DFT results

formula	symmetry	case	functional	remark	result
AlIrMgTi	F-43m, cubic	-	PET-OMAD-S (machine-learned potential)	-	lowest optical phonon at the zone centre (negative if imaginary) 162.5 cm⁻¹; mean linear thermal expansion coefficient at 300 K 9.545 10⁻⁶/K; mean Grüneisen parameter at 300 K 1.726; heat capacity at constant pressure at 300 K 90.12 J/(mol K); entropy at 298.15 K 108.56 J/(mol K)
BaOZn	Cmcm, orthorhombic	-	PET-MAD, harmonic, at constant volume, on a structure that the potential relaxed and DFT didn't	-	harmonic heat capacity at 298 K by a learned potential 70.8 J/(mol K)
non-crystalline Zr0.53Ba0.47OxNy (N/(N+O) = 0.3)	-	-	r2SCAN+rVV10	a learned potential made the glass	vibrational entropy at 300 K 3.05 k_B per atom; zero-point energy 55.3 meV/atom
Rb2Ni(H2P2O7)2·2H2O	P-1	-	r2SCAN+U	-	vibrational entropy (50 K) 62 J/(mol K); vibrational entropy (100 K) 164 J/(mol K); vibrational entropy (200 K) 347 J/(mol K); vibrational entropy (298 K) 496 J/(mol K); vibrational entropy (600 K) 852 J/(mol K); vibrational entropy (1000 K) 1175 J/(mol K)
InSSe	P2_1/c, monoclinic	-	r2SCAN+rVV10	-	vibrational entropy (50 K) 16.8 J/(mol K); vibrational entropy (100 K) 42.0 J/(mol K); vibrational entropy (200 K) 81.9 J/(mol K); vibrational entropy (298 K) 109.2 J/(mol K); vibrational entropy (600 K) 159.6 J/(mol K); vibrational entropy (1000 K) 197.4 J/(mol K)
C3F4	Pbcn, orthorhombic	-	r2SCAN+rVV10	-	vibrational entropy (50 K) 18.9 J/(mol K); vibrational entropy (100 K) 49.0 J/(mol K); vibrational entropy (200 K) 98.0 J/(mol K); vibrational entropy (298 K) 135.8 J/(mol K); vibrational entropy (600 K) 223.3 J/(mol K); vibrational entropy (1000 K) 300.3 J/(mol K)
Co2Ga9Sr	P6/mmm, hexagonal	-	r²SCAN	-	energy above hull 4 meV/atom; cohesive energy 3.38 eV/atom; states at Fermi level 0.13 per eV per atom; unenhanced Sommerfeld coefficient 3.7 mJ/(mol K²); density 6.75 g/cm³
AlLiNiSc	Imm2, orthorhombic	-	PBEsol+DMFT	-	electronic heat capacity coefficient γ 9.956 mJ/(mol K²)
UZrPN2	P3m1	-	r²SCAN	-	energy above hull 16 meV/atom; cohesive energy 6.42 eV/atom; states at Fermi level 0.18 per eV per atom; unenhanced Sommerfeld coefficient 2.10 mJ/(mol K²); density 8.33 g/cm³; formation energy with spin-orbit coupling -1.631 eV/atom
FeSb2Sc3Zr3	P-62m, hexagonal	-	r²SCAN	-	energy above hull 73 meV/atom; cohesive energy 4.86 eV/atom; states at Fermi level 0.51 per eV per atom; unenhanced Sommerfeld coefficient 10.80 mJ/(mol K²); density 6.08 g/cm³; formation energy with spin-orbit coupling -0.541 eV/atom
CaIn5Rh	P4/mmm, tetragonal	-	r²SCAN	-	energy above hull 10 meV/atom; cohesive energy 3.26 eV/atom; states at Fermi level 0.33 per eV per atom; unenhanced Sommerfeld coefficient 5.46 mJ/(mol K²); density 7.32 g/cm³
Ag3Ni	C2/m, monoclinic	-	PBEsol+DMFT	-	electronic heat capacity coefficient γ 11.336 mJ/(mol K²)
Br2CY2	R-3m, rhombohedral	-	r2SCAN+rVV10	-	vibrational entropy (50 K) 15.5 J/(mol K); vibrational entropy (100 K) 53.0 J/(mol K); vibrational entropy (200 K) 115.5 J/(mol K); vibrational entropy (298 K) 159.0 J/(mol K); vibrational entropy (600 K) 242.0 J/(mol K); vibrational entropy (1000 K) 304.5 J/(mol K)
(11-20)-oriented AsC2Cr4Ge surface	P-6m2, hexagonal	film thickness 4.4 Å	PBEsol+DMFT	-	electronic heat capacity coefficient γ 46.560 mJ/(mol K²)
Ag3LaS3	R-3, rhombohedral	-	r²SCAN	-	vibrational entropy (50 K) 56.7 J/(mol K); vibrational entropy (100 K) 127.4 J/(mol K); vibrational entropy (200 K) 226.8 J/(mol K); vibrational entropy (298 K) 291.2 J/(mol K); vibrational entropy (600 K) 410.2 J/(mol K); vibrational entropy (1000 K) 499.1 J/(mol K)
AgMoRu5W	Amm2, orthorhombic	-	PBEsol+DMFT	-	electronic heat capacity coefficient γ 17.328 mJ/(mol K²)